Compound & Space group & Method & Result \\
\hline
rubidium sodium gold antimonide RbNa$_{2}$Au$_{3}$Sb$_{2}$ & R$\bar{3}$m, no. 166 & SOGGA11 & cell volume (hexagonal axes, 24 atoms) 686.3 Å³ \\
Sr2Zn3As2O2 & I4/mmm & r2SCAN & cell volume 316.1 Å³; number of formula units Z 2 \\
SnCd2Zn2Te5 & R3m & LDA & cell volume (hexagonal axes) 977.0 Å³; number of atoms in the cell 30 \\
CsGeSe$_{3}$ & P$\bar{1}$, no. 2 & r2SCAN+rVV10 & cell volume (Z = 2) 337.2 Å³ \\
Rh-In-Ga compound Rh$_{5}$InGa$_{4}$ & P4/mmm, no. 123 & r2SCAN & cell volume 141.3 Å³; number of formula units Z 1 \\
CuMn(PO$_{4}$)$_{2}$ & P2$_{1}$/m, no. 11 & r2SCAN+U & cell volume (24 atoms) 291.4 Å³ \\
magnesium silicon nitride (MgSiN$_{2}$) & P3m1, no. 156 & PBE+D3(BJ) & cell volume 43.13 Å³; number of atoms in the cell 4; volume per atom 10.78 Å³ \\
HfWSiPd & Pmmm, no. 47 & PBE & cell volume 64.55 Å³; number of formula units Z 1 \\
C$_{16}$H$_{12}$Cl$_{2}$O$_{4}$ & P$\bar{1}$, no. 2 & r2SCAN+rVV10 & cell volume 715.4 Å³; number of atoms in the cell 68; volume per atom 10.52 Å³ \\
zinc nickel manganese fluoride ZnNiMnF$_{6}$ & P4$_{2}$nm, no. 102 & r2SCAN+U & cell volume 214.9 Å³; number of atoms in the cell 18 \\
Na$_{3}$NO$_{3}$Se & R3c, no. 161 & r2SCAN & cell volume (hexagonal axes) 671.0 Å³; number of formula units Z 6; volume per atom 13.98 Å³ \\
iron palladium telluride FePd$_{5}$Te & P4/mmm, no. 123 & r2SCAN & cell volume (7 atoms) 116.5 Å³ \\